Calculated properties

Formula & Symmetry & System & Method & Result \\
\hline
3R-LaCuO$_2$ & - & temperature: 300 & DFT (r2SCAN) & lattice thermal conductivity in its best direction at 300 K by the Boltzmann equation in r2SCAN 20.03 W/(m K); mean lattice thermal conductivity with one isotope of each element at 300 K by the Boltzmann equation in r2SCAN 15.02 W/(m K); share of the heat-carrying phonons' scattering that is by four-phonon collisions at 300 K by the Boltzmann equation in r2SCAN 18.8 %; free path beyond which half of the heat is carried at 300 K by the Boltzmann equation in r2SCAN 172.4 nm; lattice thermal conductivity along a at 300 K by the Boltzmann equation in r2SCAN 12.43 W/(m K); lattice thermal conductivity along b at 300 K by the Boltzmann equation in r2SCAN 12.43 W/(m K) \\
K3La2ThS6 & C2/m & - & r2SCAN+rVV10 & interband ε2 (0.5 eV) 0.87; interband ε2 (0.75 eV) 0.78; interband ε2 (1 eV) 1.2; interband ε2 (1.25 eV) 0.95; interband ε2 (1.5 eV) 0.61; interband ε2 (2 eV) 1.6 \\